Crystal, Symmetry, Theory, Result
hexagonal BiP3Sc4, "P63/mmc, No. 194", r²SCAN, conventional cell volume 329.3 Å³; number of formula units Z 2
tetragonal Co2NiSi, "P4/mmm, No. 123", r²SCAN, conventional cell volume 42.76 Å³; number of atoms in the cell 4
orthorhombic HfS2, "Pca21, No. 29", HISS+SOC, conventional cell volume 235.6 Å³; number of atoms in the cell 12; volume per atom 19.64 Å³
AlB2-type B2Lu, "P6/mmm, No. 191", r²SCAN, conventional cell volume 33.54 Å³; number of formula units Z 1; volume per atom 11.18 Å³
orthorhombic In2S4Sc, "Cmmm, No. 65", r2SCAN+rVV10, conventional cell volume (Z = 2) 310.7 Å³
HfTiO4, I41/a, SevenNet-l3i5 (machine-learned potential), conventional cell volume (24 atoms) 258.9 Å³
trigonal BaCa2MgO8Sn2, "P-3, No. 147", rigid-ion Morse (force field), conventional cell volume 207.8 Å³; number of formula units Z 1; volume per atom 14.84 Å³
monoclinic CrCsO4Rb, "C2/m, No. 12", r²SCAN, conventional cell volume 560.0 Å³; number of atoms in the cell 28